Calculated properties

AlGeTe3 (P-31m), electrons by r2SCAN+SOC (remark: The undoped crystal's own electrons and holes change the coefficient by 10 μV/K or more up to 10¹⁸ per cm³ at 900 K, and the second set's often at heavier doping and lower temperature too. Those values hang on the gap, and on giving electrons and holes the same relaxation time. r2SCAN usually makes a gap too narrow. HSE06 gives these bands a gap of 1.39 eV) → thermoelectric power at 900 K and a carrier density of 1e+18 cm⁻³ -698 μV/K, thermoelectric power at 900 K and a carrier density of 1e+19 cm⁻³ -521 μV/K, thermoelectric power at 900 K and a carrier density of 1e+20 cm⁻³ -326 μV/K, thermoelectric power at 900 K and a carrier density of 1e+21 cm⁻³ -145 μV/K
Ga1 Pt3 Zn2 (Cmmm) by DFT-r2SCAN → electronic density of states at the Fermi level N(EF) 0.20 per eV per atom
ordered Mg0.25Cd0.75Te (Amm2), antisite cadmium on the tellurium sublattice (CdTe), crystallographic site 4d, (x, y, z) = (0, 0.25, 0.88) by DFT-HSE06 (remark: further charges may be stable) → trap level Et − Ev (2+/0) 1.18 eV, trap depth Ec − Et (2+/0) 0.73 eV, trap level Et − Ev (0/1-) 1.87 eV, trap depth Ec − Et (0/1-) 0.05 eV
B2 Mo2 Pt1 (Immm), lattice parameters set to Mo2CoB2 values by DFT (LDA) → calculated bandgap 0.00 eV